First-principles data

r2SCAN run on Ta14WMo [P4/mmm] finished: Ta 5d electron count per atom (filled states) = 4.0, centre of gravity of the occupied Ta 5d states with respect to the Fermi energy = -1.78 eV, W 5d electron count per atom (filled states) = 5.0, centre of gravity of the occupied W 5d states with respect to the Fermi energy = -1.97 eV, Mo 4d electron count per atom (filled states) = 5.3, centre of gravity of the occupied Mo 4d states with respect to the Fermi energy = -1.92 eV
r2SCAN run on ZnInAlS4 [I-4] finished: clamped-ion dielectric permittivity ε(∞) = 5.12, ε0 − ε∞ = 3.27, real part of the refractive index = 2.26, refractive index anisotropy (Δn) = 0.030, sub-bandgap reflectance = 0.150, electronic polarisability = 21.7 Å³ per formula unit
r2SCANh run on Ca8PtGe15O40 [Cm] finished: theoretical E_gap with SO coupling = 2.68 eV, D_calc = 5.40 g cm⁻³, E_compound − E_competing phases = 23 meV per atom
r2SCAN+rVV10 with HSE06 band edges run on Fm-3m Co(111) on I-42d CuBS2(103) (remark: this method failed a lab check: a barrier's change between two metals on one substrate) finished: n-type Schottky barrier height = 1.23 eV, p-type Schottky barrier height = 1.50 eV
r2SCAN+U run on Ca3Fe5Sn3O16 [Pm] finished: minimum Fe–O interatomic distance = 1.97 Å, minimum Sn–O interatomic distance = 2.02 Å, minimum Ca–O interatomic distance = 2.35 Å
r2SCAN+U run on Sr2FeScO5 [Cmc21], at 300 K finished: lattice thermal conductivity κL of an individual 100 nm crystallite along the a axis = 5.1 W/mK, lattice thermal conductivity along the b axis within a single 100 nm grain = 2.2 W/mK, phonon thermal conductivity in the c direction inside one 100 nm grain = 2.3 W/mK
r2SCAN run on In2WO4 [P-3m1] finished: D_calc = 5.87 g cm⁻³, E_compound − E_competing phases = 138 meV per atom, crystal binding energy relative to isolated atoms = 5.10 eV/atom
GAM run on Hf2VSnSe8 [P2/m], two-dimensional structure, 2 layers (remark: not the ground state) finished: DOS within ~0.2 eV of EF = 0.399 states/eV per atom, largest on-site spin moment = 0.000 μB
r2SCAN+rVV10 run on Ba3PtSe2 [Immm] finished: theoretical direct band gap = 2.36 eV, theoretical E_gap with SO coupling = 2.06 eV
r2SCAN run on Sr2CoN2 [C2/m] finished: rigidity modulus = 30.1 GPa, Young's modulus = 77.8 GPa, Poisson ratio = 0.29, D_calc = 4.90 g cm⁻³, bulk modulus = 58.2 GPa, elastic anisotropy index Aᵁ = 1.6
r2SCAN run on SrPt3Ge [P4/nmm] finished: N(EF) = 0.27 per eV per atom
r2SCAN+rVV10 run on C6H9NO6 [Cc] finished: mean Bader charge on carbon atoms = 1.00 e, mean Bader charge on hydrogen atoms = 0.29 e, mean Bader charge on oxygen atoms = -1.25 e, mean Bader charge on nitrogen atoms = -1.07 e
r2SCAN+rVV10 run on AcTeF [P-6m2] finished: minimum Ac–F interatomic distance = 2.56 Å, minimum Ac–Te interatomic distance = 3.46 Å
r2SCAN + spin-orbit coupling run on Ag3PS4 [P-43n], valence-band holes (remark: The undoped crystal's own electrons and holes change the coefficient by 10 μV/K or more up to 10¹⁸ per cm³ at 900 K, and the second set's often at heavier doping and lower temperature too. Those values hang on the gap, and on giving electrons and holes the same relaxation time. r2SCAN usually makes a gap too narrow. HSE06 gives these bands a gap of 1.86 eV) finished: maximum PF/τ at room temperature = 22 ×10¹⁰ W/(m K² s), maximum PF/τ at 600 K = 50 ×10¹⁰ W/(m K² s), maximum PF/τ at 900 K = 65 ×10¹⁰ W/(m K² s)
r2SCAN+rVV10 run on Li2BaGeTeS3 [Cm] finished: E_hull = 31 meV per atom, crystal binding energy relative to isolated atoms = 3.98 eV/atom, D_calc = 3.79 g cm⁻³, E_form (SOC) = -1.325 eV/atom
HSE06 run on PuCuZnP2 [P3m1] finished: theoretical E_gap = 0.2 eV